Simulation summary

HfTi$_2$S$_6$ (space group C2/m, no. 12), cell parameters taken from HfZr$_2$S$_6$ / rev-vdW-DF2 (remark: doubtful) / average electron effective mass: 1.07 m₀
RbPbFeBr$_5$ (space group C2/c, no. 15) / r²SCAN+U+rVV10 / average electron effective mass: 11.00 m₀
CAl$_4$Br$_6$O (space group R3m, no. 160) / mBEEF / average electron effective mass: 1.17 m₀
CaWO$_4$ (space group I4$_1$/amd, no. 141) / DFT-r2SCAN / average electron effective mass: 1.20 m₀
TiRhBi (space group F-43m) / DFT-r2SCAN / average electron effective mass: 0.92 m₀
CsMg$_3$ZnAs$_3$ (space group Pmm2, no. 25) / r²SCAN+rVV10 / average electron effective mass: 0.36 m₀
Ca$_5$Nb$_4$O$_{15}$ (space group P$\bar{3}$m1, no. 164) / DFT-r2SCAN / average electron effective mass: 1.50 m₀
Au$_2$B$_2$S$_2$TeSe (space group C2, no. 5) / rev-vdW-DF2 (remark: doubtful: the gap is so narrow that the bands may be inverted) / average electron effective mass: 0.15 m₀
alpha-Se$_2$Br$_2$ / r²SCAN+rVV10 / average electron effective mass: 1.70 m₀
MnAl$_2$Sb$_2$(PO$_4$)$_6$ (space group P2$_1$/c, no. 14) / r²SCAN+U / average electron effective mass: 0.76 m₀
LiCuInGaTe$_4$ (space group I$\bar{4}$, no. 82) / DFT-r2SCAN / average electron effective mass: 0.14 m₀
NaBe$_2$Zn$_2$P$_3$ (space group R3m, no. 160), 67% unlike-species pairs, R3m ordering / DFT-r2SCAN / average electron effective mass: 0.39 m₀
C12H16NiO2S8 (space group P-1), at 4 GPa / r²SCAN+D3(BJ) (remark: doubtful) / average electron effective mass: 1.61 m₀
Li$_2$TaNbRu$_2$Ge$_2$ (space group P$\bar{4}$m2, no. 115) / DFT-r2SCAN / average electron effective mass: 0.39 m₀
ordered K1.5Na0.5PuO3 (space group C2/c, monoclinic) / DFT-r2SCAN / average electron effective mass: 9.00 m₀
CsUNpO$_6$ (space group Imma, no. 74) / DFT-r2SCAN / average electron effective mass: 26.00 m₀